Computed values

TaVS4 (P2/m) was studied in r²SCAN+rVV10, where its theoretical density equals 5.10 g/cm³.
Within PBEsol, Ti6InBi (Amm2) is found to have a theoretical density of 7.12 g/cm³, an E_compound − E_competing phases of 8 meV per atom and a total density of states (TDOS) at E_F of 0.82 per eV per atom.
NaPbNdRhO6 (No. 4) was studied in r2SCAN, where its theoretical density equals 7.49 g/cm³ and its total density of states (TDOS) at E_F equals 0.114 per eV per atom.
AgMgGaSe3 (Cm) was studied in r²SCAN+rVV10, where its theoretical density equals 4.84 g/cm³, its E_compound − E_competing phases equals 37 meV per atom and its cohesive energy (E_coh) equals 3.48 eV per atom.
Within r²SCAN+rVV10, HgPd3Te4 (No. 12) is found to have a theoretical density of 8.43 g/cm³, an E_compound − E_competing phases of 88 meV per atom, a cohesive energy (E_coh) of 3.27 eV per atom and a total density of states (TDOS) at E_F of 0.57 per eV per atom.
TlCuHfTe3 (No. 63) was studied in r²SCAN+rVV10, where its theoretical density equals 8.28 g/cm³, its E_compound − E_competing phases equals -6 meV per atom and its cohesive energy (E_coh) equals 4.07 eV per atom.
Within r2SCAN, NaGaVO4 (I-4) is found to have a theoretical density of 3.288 g/cm³, a mean nearest-neighbour distance of 1.879 Å, a lattice parameter a of 5.027 Å, a unit-cell edge length c of 8.300 Å and a mean bond length between the Ga site and its 4 nearest neighbours of 1.836 Å.
Within r2SCAN, Y2Be2O5 (No. 15) is found to have a theoretical density of 4.99 g/cm³, an E_compound − E_competing phases of 77 meV per atom and a cohesive energy (E_coh) of 6.74 eV per atom.
Within r²SCAN+D3(BJ), NbSeS (No. 166) (periodic 4/4 multilayer) is found to have a theoretical density of 5.376 g/cm³, a mean nearest-neighbour distance of 2.534 Å, a lattice parameter a of 3.415 Å, a unit-cell edge length c of 74.83 Å, an average distance between S and its 3 nearest neighbours of 2.481 Å and an average distance between Se and its 3 nearest neighbours of 2.588 Å.
amorphous W68Ti17Al15 was studied in r2SCAN (remark: a learned potential made the glass), where its density (d) equals 13.986 g/cm³, its average coordination number equals 12.637, its bond length (mean) equals 2.861 Å and its ΔE_form equals 0.215 eV per atom.
CeZnGe (No. 194) was studied in r2SCAN, where its theoretical density equals 6.91 g/cm³.
Within r²SCAN+rVV10, (SiO2)0.59(Al2O3)0.205(MgO)0.205 glass (remark: a learned potential made the glass) is found to have a mass per unit volume of 2.67 g/cm³.